{"formula": "hexagonal ScGaAl", "sg": "P6₃/mmc, No. 194", "xc": "DFT-r2SCAN", "bulk modulus B_0 [GPa]": 91}
{"formula": "monoclinic La₂YHfN₄", "sg": "P2/m, No. 10", "xc": "DFT-r2SCAN", "bulk modulus B_0 [GPa]": 171}
{"formula": "tetragonal Ba₅InGe₂", "sg": "I4/mcm, No. 140", "xc": "DFT-r2SCAN", "bulk modulus B_0 [GPa]": 23}
{"formula": "cubic Cs₂KIrH₆", "sg": "Fm-3m, No. 225", "xc": "vdW-DF2", "bulk modulus B_0 [GPa]": 26}
{"formula": "Al5Si", "sg": "Cmmm", "xc": "DFT-r2SCAN", "bulk modulus B_0 [GPa]": 92}
{"formula": "cubic LiSr₂(CN₂)Br₃", "sg": "Fd-3m, No. 227", "xc": "DFT-r2SCAN", "bulk modulus B_0 [GPa]": 41}
{"formula": "hexagonal Ti₄SbN₂S", "sg": "P-6m2, No. 187", "xc": "DFT-r2SCAN", "bulk modulus B_0 [GPa]": 172}
{"formula": "trigonal NbVC", "sg": "P3m1, No. 156", "xc": "DFT-r2SCAN", "bulk modulus B_0 [GPa]": 228}
{"formula": "tetragonal TiV₄Fe₅", "sg": "P4/mmm, No. 123", "xc": "DFT-r2SCAN", "bulk modulus B_0 [GPa]": 116}
{"formula": "monoclinic Ca₂AgTaO₆", "sg": "P2₁/m, No. 11", "xc": "DFT-r2SCAN", "bulk modulus B_0 [GPa]": 115}
{"formula": "monoclinic Ce(SO₄)(OH)", "sg": "P2₁/c, No. 14", "xc": "r²SCAN+U", "bulk modulus B_0 [GPa]": 82}
{"formula": "orthorhombic CrRhP", "sg": "Pnma, No. 62", "xc": "DFT-r2SCAN", "bulk modulus B_0 [GPa]": 181}